- orthorhombic CoV₂O₆·2H₂O (space group Pnma, #62): r2SCAN+U mean-field critical temperature 1.6 K, paramagnetic Curie–Weiss temperature -1.0 K
- orthorhombic Ge₃La₂Pd₃ (space group Pmmn, #59): r2SCAN meta-GGA reflectivity for light of wavelength 450 nm 39 %, reflectivity for light of wavelength 550 nm 39 %, reflectivity for light of wavelength 633 nm 43 %, reflectivity for light of wavelength 650 nm 45 %
- rhombohedral Mn₄ScTa (space group R3m, #160): r2SCAN meta-GGA average imaginary part of the interband relative permittivity (800–2500 nm) 39
- cubic Cu₂HfIn (space group Fm3̄m, #225): r2SCAN meta-GGA E_form -0.21 eV/atom
- Mn3Rh4Sb (space group I4/mmm), 121Sb Mössbauer spectrum: r2SCAN meta-GGA Sb isomer shift δ (vs. InSb) 3.30 mm/s, Sb Mössbauer quadrupole coupling constant e²qQ -0.78 mm/s, principal component of the electric field gradient at the antimony site 1.78 ×10²¹ V/m², EFG asymmetry (Sb) 0.00
- trigonal F₆GeLiTl (space group P312, #149): r2SCAN meta-GGA electron DOS mass mde 2.0 m0, conduction band effective density of states Nc at 300 K 7e+19 cm^-3, energy separation between the two lowest conduction bands 1.48 eV, effective mass of a hole (m*h) 1.5 m0, density of states effective mass of holes 2.3 m0, VB effective density of states at 300 K 9e+19 cm^-3
- monoclinic Ag₂Al₂SSe₃ (space group C2, #5), +2.4% uniaxial strain along [100]: DFT (PBEsol) elastic strain energy 1.868 meV per atom, σ_uniaxial (tensile > 0) 1.109 GPa
- CaBiO2Cl (space group P21/m): HSE06 hybrid DFT theoretical band gap 4.64 eV
- orthorhombic GeO (space group Pca2₁, #29), Geᵢ, in the growth that favours it most: r2SCAN+rVV10 with HSE06 band edges formation energy ΔEf with the Fermi level at the center of the bandgap 2.81 eV
- galena (PbS) (space group Fm-3m), Pb on S's site, in the growth that favours it most: r2SCAN+rVV10 with HSE06 band edges (remark: further charges may be stable) formation energy ΔEf with the Fermi level at the center of the bandgap 2.18 eV
- monoclinic CuGa₂N₄V (space group Pc, #7): r2SCAN meta-GGA E_form -0.57 eV/atom
- orthorhombic La₂NiY (space group Pnma, #62): r2SCAN meta-GGA compression modulus 31 GPa
- trigonal Mo₃S₄Te₂ (space group P3m1, #156): HSE06+SOC ratio of a-axis electrical conductivity to relaxation time at 300 K without doping 47 ×10¹⁸ per Ω m s, ratio of a-axis electrical conductivity to relaxation time at 600 K without doping 47 ×10¹⁸ per Ω m s, ratio of a-axis electrical conductivity to relaxation time at 900 K without doping 49 ×10¹⁸ per Ω m s
- BaNb7O9 (space group P4/mmm): r2SCAN meta-GGA average imaginary part of the interband relative permittivity (800–2500 nm) 18
- tetragonal CaO₄Ru (space group I4₁/a, #88), -0.5% biaxial strain in the (001) plane: r2SCAN+rVV10 largest local magnetic moment (spin contribution) 0.905 μB, elastic strain energy 0.386 meV per atom, mean in-plane stress (negative in compression) -0.990 GPa
- Cs4AuHCl2 (space group P2/m), +0.5% uniaxial strain along [010]: HSE06 hybrid DFT lowest ω_opt(Γ) (< 0 if imaginary) 24.59 1/cm
- orthorhombic GdO₃Ti (space group Pnma, #62): PBEsol+U frequency of the highest polar LO mode 649 1/cm
- melt-quenched amorphous Al₂₂.₂B₂₀.₅O₄₃.₅N₁₃.₇: r2SCAN+rVV10 (remark: a learned potential made the glass) cv (harmonic, 500 K) 1.11 J/g·K, cv (harmonic, 600 K) 1.19 J/g·K
- rhombohedral Rb₂S₆TaU (space group R3̄m, #166): r2SCAN+rVV10 energy offset ΔE to the next same-spin valence band 0.11 eV
- ScNbS4 (space group C2/m): DFT (PBEsol) (remark: without LO-TO splitting) highest optical phonon frequency at Γ 454 1/cm
- orthorhombic Ba₂GeO₄ (space group Ama2, #40): r2SCAN+D3(BJ)-ATM theoretical band gap 4.33 eV
- K2MgCl4 (space group I4/mmm): r2SCAN+rVV10 and r2SCAN Froehlich coupling parameter of the electron polaron 4.29, polaron binding energy for electrons 116 meV, electron polaron effective mass 1.2 m0, Fröhlich α (holes) 10.3, averaged LO-phonon energy ELO 25 meV
- trigonal C₄HfSiZr₂ (space group P3m1, #156), at 5 GPa: DFT-LDA theoretical band gap 0.60 eV
- orthorhombic CrNiSi₄Sm₂(016) (space group Pmmn, #59): r2SCAN meta-GGA electron work function 4.01 eV